{"formula": "MgY2HfO6", "sg": "P21/c", "xc": "HSE06 hybrid DFT", "unit-cell volume (Z = 2) [Å³]": 241.9, "volume per atom [Å³]": 12.10}
{"formula": "sillenite Bi₁₂ZrO₂₀", "xc": "r2SCAN meta-GGA", "unit cell volume [Å³]": 1082, "number of formula units Z": 2, "volume per atom [Å³]": 16.39}
{"formula": "CsKV₂N₄", "sg": "I4̄m2", "xc": "OFR2", "volume of the conventional unit cell [Å³]": 281.0, "number of formula units Z": 2, "volume per atom [Å³]": 17.56}
{"formula": "Ag₂GaAl₄", "sg": "R3̄m", "xc": "r2SCAN meta-GGA", "unit-cell volume (hexagonal axes, 21 atoms) [Å³]": 346.2, "volume per atom [Å³]": 16.49}
{"formula": "BaCu", "sg": "P63/mmc", "xc": "optB86b-vdW", "cell volume (8 atoms) [Å³]": 273.6}
{"formula": "SnF₄", "sg": "I4/mmm", "xc": "r2SCAN+D3(BJ)", "volume of the unit cell [Å³]": 124.3, "number of atoms in the cell": 10}
{"formula": "CdFeSTe", "sg": "Pmmm", "xc": "GGA-PBEsol", "unit cell volume [Å³]": 81.81, "number of atoms in the cell": 4}
{"formula": "ordered Al₀.₅In₀.₅P₀.₂₅As₀.₂₅Sb₀.₅", "sg": "Amm2", "xc": "WC", "cell volume V (16 atoms) [Å³]": 448.3, "volume per atom [Å³]": 28.02}
{"formula": "monoclinic ZnWO₄", "xc": "PBE0", "cell volume (12 atoms) [Å³]": 132.4, "volume per atom [Å³]": 11.03}
{"formula": "GeGaSbSe", "sg": "P3m1", "xc": "r2SCAN+D3(BJ)", "unit cell volume (Z = 1) [Å³]": 109.1}
{"formula": "Mg₂AgGaSe₄", "sg": "I4̄2m", "xc": "r2SCAN+rVV10", "unit-cell volume [Å³]": 404.1, "number of atoms in the cell": 16, "volume per atom [Å³]": 25.26}
{"formula": "MgGa2GeO6", "sg": "R3", "xc": "GGA-PBEsol", "unit cell volume (hexagonal axes) [Å³]": 291.9, "number of formula units Z": 3}
{"formula": "KAuO₂", "sg": "Cmcm", "xc": "optPBE-vdW", "volume of the unit cell (16 atoms) [Å³]": 312.0}
{"formula": "Co₃Zn", "sg": "Pm3̄m", "xc": "r2SCAN meta-GGA", "unit cell volume [Å³]": 45.68, "number of atoms in the cell": 4}
{"formula": "ordered ZnS₀.₅Se₀.₂₅Te₀.₂₅", "sg": "Fmm2", "xc": "Stillinger-Weber (force field)", "conventional cell volume [Å³]": 730.5, "number of atoms in the cell": 32}
{"formula": "NiAs-type BaO", "sg": "P6₃/mmc", "xc": "PBE+D3(BJ)", "volume of the conventional unit cell [Å³]": 82.77, "number of formula units Z": 2}